SnSiC2 (space group P-4m2, no. 115) was studied in MACE-MPA-0 (machine-learned potential), where its volume of the unit cell (4 atoms) equals 53.16 Å³.

TiZrF6 (space group R-3, no. 148) was studied in r2SCAN+rVV10, where its volume of the unit cell (hexagonal axes) equals 398.4 Å³ and its number of formula units Z equals 3.

pyrite-type SnO2 was studied in PET-OMat-S+D3(BJ) (machine-learned potential), where its volume of the unit cell (Z = 4) equals 136.3 Å³.

Within HSE06, AlYSe3 (space group Pm, no. 6) is found to have a volume of the unit cell (10 atoms) of 285.0 Å³ and a volume per atom of 28.50 Å³.

Within HSE06, ThZnN2 (space group R-3m, no. 166) is found to have a volume of the unit cell (hexagonal axes) of 218.0 Å³ and a number of atoms in the cell of 12.

Within AFQMC, zinc-blende GaP (space group F-43m) is found to have a volume of the unit cell of 160.8 Å³ and a number of formula units Z of 4.

NiMnO2 (space group C2/m, no. 12) was studied in SevenNet-l3i5 (machine-learned potential), where its volume of the unit cell equals 83.26 Å³, its number of atoms in the cell equals 8 and its volume per atom equals 10.41 Å³.

Within B3LYP, CaB6 (space group Pm-3m, no. 221) is found to have a volume of the unit cell of 71.19 Å³ and a number of atoms in the cell of 7.